| formula | space group | case | method | mean transverse strain ε_trans [%] |
|---|---|---|---|---|
| InAl2BN4 | P-42m, No. 111 | [001] axis strained uniaxially by -2% | DFT-PBEsol | 0.670 |
| Li2ZrN2 | P-3m1, No. 164 | [11-20] axis strained uniaxially by +1% | DFT-PBEsol | -0.197 |
| TaSiC2 | P3m1, No. 156 | [0001] axis strained uniaxially by +0.75% | DFT-PBE | -0.156 |
| A-type La2O3 | - | [0001] axis strained uniaxially by -3.6% | DFT-PBEsol | 0.953 |
| defect chalcopyrite CdGa2Te4 | I-4 | +1.5% uniaxial strain along [001] | DFT-PBE | -0.561 |
| InGaO3 II | - | [0001] axis strained uniaxially by -1.6% | DFT-PBEsol | 0.527 |
| RuO2 | P42/mnm | -1% uniaxial strain along [001] | DFT-PBEsol | 0.385 |
| MgZn4O5 | I-4m2, No. 119 | [001] axis strained uniaxially by -0.75% | DFT-r2SCAN | 0.322 |
| NbMo7N8 | P3m1, No. 156 | [0001] axis strained uniaxially by -1% | DFT-PBE | 0.324 |
| SnSiO4 | I-4, No. 82 | [001] axis strained uniaxially by -2.4% | DFT-r2SCAN | 0.914 |
| CaZn2P2 | P-3m1, No. 164 | [0001] axis strained uniaxially by -2% | DFT-PBEsol | 0.377 |
| Ti2CSn MAX phase | P6_3/mmc, No. 194 | [0001] axis strained uniaxially by +1% | DFT-PBEsol | -0.207 |